YCo3Si [Imma]; r2SCAN (remark: the magnetic order is undecided); total magnetic moment per formula unit 5.22 μB
TiV2O6 [Cm]; HSE06; total magnetic moment per formula unit 0.00 μB
Sc2VZnN [P4/mmm]; PBEsol+SOC (remark: another spin order may be lower); total magnetic moment per formula unit 1.29 μB
strontium hydrogen phosphate (SrHPO4) [P212121]; HSE06; total magnetic moment per formula unit 0.00 μB
Nb3Cr2N5 [C2/m]; r2SCAN (remark: another spin order may be lower); total magnetic moment per formula unit 5.55 μB
LaMnBiO [P4/nmm]; r²SCAN+rVV10; total magnetic moment per formula unit 0.00 μB
RbTlF4 [P4/mmm]; HSE06; total magnetic moment per formula unit 0.00 μB
TiIn2 [P4/mmm]; r2SCAN; total magnetic moment per formula unit 1.21 μB
defect chalcopyrite CdGa2Te4 [I-4]; r2SCAN; total magnetic moment per formula unit 0.00 μB
LaBiFe2O6 [Pmc21]; r2SCAN; total magnetic moment per formula unit 0.00 μB
Sr2MnGaO5 [Ima2]; PBE; total magnetic moment per formula unit 0.00 μB
Be3PN [I212121]; r2SCAN; total magnetic moment per formula unit 0.00 μB
Sr16Nb7AsO24N8 [Amm2]; r2SCAN; total magnetic moment per formula unit 0.00 μB
GdGaWO6 [P-1]; r2SCAN; total magnetic moment per formula unit 0.00 μB
NiGeIrO6 [P312]; r²SCAN+U (remark: the magnetic order is undecided); total magnetic moment per formula unit 0.00 μB
K3PuZr2Te6 [C2/m]; r²SCAN+rVV10; total magnetic moment per formula unit 0.00 μB
BaAl2Si3S10 [P4/mcc]; r²SCAN+rVV10; total magnetic moment per formula unit 0.00 μB
Sc2GaGeO2 [P4/mmm]; PBEsol; total magnetic moment per formula unit 0.00 μB
K2Ni4O7 [P-31m]; PBE+U; total magnetic moment per formula unit 0.00 μB
ThW2Si2C [P4/mmm]; r2SCAN; total magnetic moment per formula unit 0.00 μB
Sr3SnS [Pnma]; r²SCAN+rVV10; total magnetic moment per formula unit 0.00 μB
Fe3Co4Si [P4/mmm]; PBEsol+SOC; total magnetic moment per formula unit 13.77 μB
Ta2WCo12 [I4/m]; MS0 (remark: another spin order may be lower); total magnetic moment per formula unit 16.67 μB
silver(II) oxide (AgO) [P4/mbm]; r2SCAN (remark: the magnetic order is undecided); total magnetic moment per formula unit 0.21 μB